Simulation summary

According to DFT-PBEsol, P substituting for Sb (5-fold site) in USb2 (space group P4/nmm) (1 in 16) has a density of electronic states g(E) within roughly 0.4 eV on either side of the Fermi level of 2.132 states/eV per atom, a spin polarization near EF of -0.45 %, a total magnetization of the cell of 0.152 μ_B and a maximum local spin moment of 1.819 μ_B. According to DFT (r2SCAN), a neutral Pt antisite on the Cr site in PdPt2Cr (space group P4/mmm, no. 123) (32-atom cell) has a density of electronic states g(E) within roughly 0.4 eV on either side of the Fermi level of 1.187 states/eV per atom, a spin polarization near EF of 35.61 %, a total magnetization of the cell of 21.2 μ_B and a maximum local spin moment of 3.366 μ_B. At the DFT-PBEsol level, Fe3Ce2LaGe9 (space group Fmm2, no. 42) (+1.5% biaxial strain in the (001) plane, other dimensions held) shows a density of electronic states g(E) within roughly 0.4 eV on either side of the Fermi level of 1.469 states/eV per atom, an energy difference ΔE with respect to the unstrained lattice of 6.399 meV/atom and a mean in-plane normal stress in the tension-positive convention of 3.620 GPa. At the DFT-PBEsol level, Ga incorporated on the Ge sublattice in Al3NiY3Ge2 (space group P31m, no. 157) (1 in 6) shows a density of electronic states g(E) within roughly 0.4 eV on either side of the Fermi level of 0.434 states/eV per atom. At the vdW-DF2 level, BiBa4Se2 (space group I4_1/amd, no. 141) shows a density of electronic states g(E) within roughly 0.4 eV on either side of the Fermi level of 0.685 states/eV per atom. According to r2SCAN+D3(BJ)-ATM, Pt4HfSe10 (space group P-3m1, no. 164) has a density of electronic states g(E) within roughly 0.4 eV on either side of the Fermi level of 0.161 states/eV per atom. According to DFT-PBEsol, In2Au (space group I4/mcm, no. 140) has a density of electronic states g(E) within roughly 0.4 eV on either side of the Fermi level of 0.363 states/eV per atom. At the hybrid DFT (HSE06) level, Ga3Zr4Hf2N3 (space group P1, no. 1) shows a density of electronic states g(E) within roughly 0.4 eV on either side of the Fermi level of 0.300 states/eV per atom and an enthalpy of mixing ΔH_mix from the R3m end members Hf2GaN and Zr2GaN of -1.868 meV/atom. According to hybrid DFT (HSE06), a neutral La vacancy (next to 3 Sn and 3 Te) in La6Sn2Te3S (space group P-1) (36-atom cell) has a density of electronic states g(E) within roughly 0.4 eV on either side of the Fermi level of 0.303 states/eV per atom. According to DFT (r2SCAN), a neutral Sr vacancy in Ga3RuSr2 (space group P6_3/mmc, no. 194) (36-atom cell) has a density of electronic states g(E) within roughly 0.4 eV on either side of the Fermi level of 0.546 states/eV per atom. At the DFT (r2SCAN) level, Mn incorporated on the Ir sublattice in Co6Ir (space group P-6m2, no. 187) (16.7% Mn) shows a density of electronic states g(E) within roughly 0.4 eV on either side of the Fermi level of 0.867 states/eV per atom, a spin polarization near EF of -54.94 %, a total magnetization of the cell of 68.71 μ_B and a maximum local spin moment of 3.081 μ_B. According to r2SCAN+D3(BJ), Sb substituting for Se (next to 3 Hf) in Hf3TiSe6Te2 (space group P2/m) (1 in 24) has a density of electronic states g(E) within roughly 0.4 eV on either side of the Fermi level of 0.297 states/eV per atom.